Simulation summary

Calculations on a Se-on-Ga antisite defect (Se_Ga) in Ga2GeSe (space group I-42d, #122) with r2SCAN with HSE06 band edges yield a N_unpaired (q = +1) of 0.00, a N_unpaired (q = 0) of 1 and a N_unpaired (q = -1) of 0.00.
With DFT-HSE06, we obtain for Fe2NiSi (space group P4/mmm) a theoretical E_gap of 0.00 eV.
With DFT-r2SCAN, we obtain for Ag6Cl5F (space group C2/m, #12) a 4d orbital population per Ag atom (occupied states) of 9.9, an occupied Ag 4d band center relative to the valence band maximum of -2.15 eV, a 3p orbital population per Cl atom (occupied states) of 5.6, an occupied Cl 3p band center relative to the valence band maximum of -3.46 eV, a 2p orbital population per F atom (occupied states) of 5.7 and an occupied F 2p band center relative to the valence band maximum of -3.89 eV.
With DFT-HSE06, we obtain for a neutral Ag-on-Zn antisite defect (Ag_Zn) in LaAg3Zn2 (space group P6/mmm, #191) (periodic cell with 36 atoms) a density of electronic states g(E) within roughly 0.4 eV on either side of the Fermi level of 0.479 states/eV per atom.
With r2SCAN shifted to the HSE06 gap, we obtain for SrCdAsF (space group P4/nmm) a refractive index in the long-wavelength limit of 2.78, a high-frequency dielectric constant of 7.73, an optical constant n at 589 nm of 3.19, an optical anisotropy Δn in the long-wavelength limit of 0.178, a birefringence Δn at 589 nm of 0.354 and a lowest photon energy with direct absorption coefficient α_dir ≥ 1 μm⁻¹ of 1.66 eV.
Calculations on BaAc2TiN4 (space group Cmcm, #63) with DFT-r2SCAN yield an avg. Bader charge (Ba) of 1.41 e, an avg. Bader charge (Ac) of 1.96 e, an avg. Bader charge (Ti) of 1.87 e and an avg. Bader charge (N) of -1.80 e.
Calculations on a (100) slab of LiCa2InGe2 (space group Pnma, #62) (terminated by LiCa over CaIn, from the bulk band edges) with DFT-HSE06 yield a surface electron affinity χ of 1.92 eV.
Calculations on Mn2Ni5Pt (space group Pbam) with DFT-r2SCAN yield a D(E_F) with spin-orbit interaction of 0.45 per eV per atom and an atomization energy per atom with SOC of 4.57 eV per atom.
Calculations on Cd2TeSe (space group P-4m2) with HSE06+D3 yield a cell volume per atom of 30.5 Å^3/atom.
Calculations on La4PS3 (space group Pm-3m, #221) with r2SCAN+rVV10 yield an E_form of -2.34 eV per atom.
With HSE06 with spin–orbit coupling, we obtain for electrons in the conduction band of pyroxene CaZnGe2O6 a S (300 K, doping 1e+18 cm⁻³) of -361 μV/K, a S (300 K, doping 1e+19 cm⁻³) of -175 μV/K and a S (300 K, doping 1e+20 cm⁻³) of -51 μV/K.
Calculations on I41/amd Mo2N(101) on I-42d CuInTe2(110) with r2SCAN+rVV10 yield a shortest distance across the interface of 2.63 angstrom and an interface dipole potential of -0.57 eV.